Simulation summary

When melt-quenched amorphous Ta$_{0.63}$Si$_{0.24}$La$_{0.13}$O$_{x}$ is calculated with r2SCAN+rVV10 (remark: a learned potential made the glass), the density is 6.42 g/cm³.

When Cu$_{2}$Pd$_{2}$Ta in No. 12 is calculated with r²SCAN, the absorption of a small sphere in water (400 to 700 nm) is 11 μm²/μm³ and the absorption of a small sphere in water (700 to 1350 nm) is 3.4 μm²/μm³.

When Cu$_{2}$RuSc$_{8}$ in No. 12 is calculated with r²SCAN, the states at the Fermi level is 0.43 per eV per atom.

We ran r²SCAN on Zr2MoAl in P4/mmm and found that its quadrupole coupling size (Mo) is 2.67 MHz, its highest NQR line (Mo) is 0.800 MHz, its field gradient Vzz (Al) is -1.15 ×10²¹ V/m², its field gradient's asymmetry (Al) is 0.00, its quadrupole coupling size (Al) is 4.09 MHz and its highest NQR line (Al) is 1.23 MHz.